r2SCAN gives BaCaAgF7 [P21/c, #14] a highest spin moment in any atom-centred sphere of 0.94 μB and an altermagnetic stabilisation energy, min E_other − min EAM of -7.9 meV per magnetic atom.
r2SCAN predicts that Fe4Ru8GaSi3 [R-3m, #166] has a product of resistivity and electron mean free path along the least favourable axis of 15.8 ×10⁻¹⁶ Ω m² and a current spin polarisation P of 67 %.
MACE-MPA-0 (machine-learned potential) gives La2PdPtIn2Ga4 [C222, #21] a ΔEf of -0.68 eV per atom.
PBEsol on HSE06 bands gives holes in spinel ZnGa2O4 [Fd-3m] (remark: The mobility isn't shown to be converged with the carriers' mesh of wavevectors; Its two meshes differ by a factor of 1.5 or more, so the mobility and what follows from it may be far off; The power factor isn't converged with the carriers' mesh of wavevectors) an effective DOS at 300 K of 110 ×10¹⁹ per cm³, a modeled Seebeck coefficient at a carrier concentration of 1 × 10¹⁸ cm⁻³ and 300 K of 750 μV K⁻¹, a PF_max (model, 300 K) of 37 μW/(cm K²), an optical dielectric constant of 3.70, a static dielectric constant of 10.7 and a maximum phonon energy of 85 meV.